Simulation summary

Sr2CaSnSe4 (strontium calcium tin selenide) in Cm by DFT-r2SCAN -> net magnetic moment 0.00 μB/atom
intermetallic Mo3Ru in Pm-3n by DFT-r2SCAN -> net magnetic moment 0.00 μB/atom
F5H4NO in C2 by optB86b-vdW -> net magnetic moment 0.00 μB/atom
intermetallic ScVNi3Pt3 in P63/mmc by DFT-r2SCAN -> net magnetic moment 0.04 μB/atom
Ac2Al2I (actinium aluminum iodide) in R-3m by r2SCAN+rVV10 -> net magnetic moment 0.00 μB/atom
(CO2)(BrCl) in P21 by r2SCAN+rVV10 -> net magnetic moment 0.00 μB/atom
C2NaO6Sc in R-3 by DFT-r2SCAN -> net magnetic moment 0.00 μB/atom
NaCuZrSe3 (sodium copper zirconium selenide) in Pnma by DFT-HSE06 -> net magnetic moment 0.00 μB/atom